First-principles data

Task: estimate the r2SCAN result for O$_8$PtS$_2$Sr (space group C2/m, #12).
Answer: principal EFG component V$_{zz}$ at the Sr site -6.44 ×10²¹ V/m², Sr-site field-gradient asymmetry parameter 0.19, absolute value of eQV_zz/h at the strontium nucleus 47.5 MHz, highest nuclear quadrupole resonance frequency of strontium 7.89 MHz, principal EFG component V$_{zz}$ at the S site -3.13 ×10²¹ V/m² and S-site field-gradient asymmetry parameter 0.53

Task: estimate the r2SCAN+rVV10 result for AgTe$_5$ (space group Cmcm, #63).
Answer: principal EFG component V$_{zz}$ at the Ag site 1.96 ×10²¹ V/m² and Ag-site field-gradient asymmetry parameter 0.02